DFT results

hexagonal cesium rubidium scandium oxide (CsRbSc2O4) (P-6m2)
functional: DFT (PBEsol)
bulk elastic modulus: 104 GPa